Calculated properties

Q: What does r2SCAN meta-GGA give for a Pb₄CdS₅(110) slab (space group I4) (thickness t = 12.9 Å)?
A: The surface formation energy is 0.26 J/m2.

Q: What does DFT (PBEsol) give for SrCaAu2Zn (space group Imm2) (+2% uniaxial strain along [001], other dimensions held)?
A: The softest optical mode frequency at q = 0 (negative if unstable) is 55.05 cm^-1.

Q: What does r2SCAN+U give for SrMoF5 (space group C2/c)?
A: The electron band mass is 2.70 m_0.

Q: What does HSE06 hybrid DFT give for a F-for-C substitution neighboring a vanadium-for-Si substitution in 4H-SiC?
A: The metastable (2+/+) double donor level above the valence band is 1.56 eV, the metastable (2+/+) double donor level below the conduction band is 1.58 eV, the metastable (+/0) donor level above the valence band is 1.54 eV and the metastable (+/0) donor level below the conduction band is 1.60 eV.

Task: estimate the r2SCAN meta-GGA result for BaGa2(P2O7)2 (space group P-1).
Answer: effective electron mass at 11° to the [11̄0] direction 0.49 m_0, effective electron mass at 19° to the [110] direction 0.54 m_0 and electron mass 7° off the c-axis 0.60 m_0

Q: What does r2SCAN meta-GGA give for RhPdSn (space group P6₃/mmc)?
A: The electric field gradient V_zz at Sn is 13.3 ×10²¹ V/m² and the (V_xx − V_yy)/V_zz at the Sn site is 0.00.

Task: estimate the r2SCAN and PBEsol+U result for marcasite-type NiSe₂.
Answer: electronic dielectric constant 18.6, ionic contribution to the dielectric constant 0.63, index of refraction (n) 4.31, double refraction 0.536, below-gap reflectance 0.388 and electronic polarizability 11.4 Å³ per formula unit

Task: estimate the r2SCAN meta-GGA result for ε-Ag₂V₄O₁₁ (at T = 300 K).
Answer: a-axis lattice thermal conductivity 1.1 W/m·K, κ_L,b 3.0 W/m·K and lattice part of the thermal conductivity along c 1.1 W/m·K

Task: estimate the HSE06 hybrid DFT result for CuHgGaGeTe₅ (space group C2).
Answer: net magnetic moment μ 0.00 μB/atom

Q: What does DFT (PBEsol) give for MgHf2B6 (space group P6/mmm) (on the lattice of MgTi2B6)?
A: The bulk modulus K is 336 GPa.

Task: estimate the r2SCAN meta-GGA result for amorphous Zr₇₁Ta₁₉Cu₁₀ (remark: a learned potential made the glass; some cells are partly ordered; this method failed its lab check).
Answer: total thermal conductivity k (100 K) 2.11 W/m·K, total thermal conductivity k (150 K) 2.99 W/m·K, total thermal conductivity k (200 K) 3.85 W/m·K, total thermal conductivity k (250 K) 4.70 W/m·K, total thermal conductivity k (400 K) 7.28 W/m·K and total thermal conductivity k (500 K) 9.03 W/m·K

Task: estimate the r2SCAN meta-GGA result for Sc₃PdAl₂ (space group P4/mmm).
Answer: ε_1 at 633 nm -2.3 and ε″(633 nm) 23

Task: estimate the r2SCAN with spin–orbit coupling result for p-type carriers in palmierite (K₂Pb(SO₄)₂).
Answer: thermopower at 300 K for a doping level of 1e+18 cm⁻³ 730 uV/K, thermopower at 300 K for a doping level of 1e+19 cm⁻³ 532 uV/K, thermopower at 300 K for a doping level of 1e+20 cm⁻³ 333 uV/K and thermopower at 300 K for a doping level of 1e+21 cm⁻³ 137 uV/K

Q: What does r2SCAN+rVV10 give for C₁₅H₁₆N₂OS (space group P2₁)?
A: The energy separation between the two highest valence bands is 0.00 eV.

Q: What does HSE06 hybrid DFT give for Gd₆WO₁₂ (space group R3̄)?
A: The electronic dielectric constant is 4.13, the index of refraction (n) is 2.03, the double refraction is 0.050, the below-gap reflectance is 0.116 and the electronic polarizability is 32.6 Å³ per formula unit.

Task: estimate the r2SCAN+rVV10 result for Y₄PTe₃ (space group Cmmm).
Answer: ħω_p (intraband, unscreened) 3.02 eV, minimum Drude plasma frequency over polarization directions 2.48 eV, lowest volume plasmon energy E_p 16.18 eV, solar energy absorption of an opaque layer 59 %, visible transmittance T_vis at a film thickness of 10 nm 61 % and hyperbolic bandwidth 0.00 eV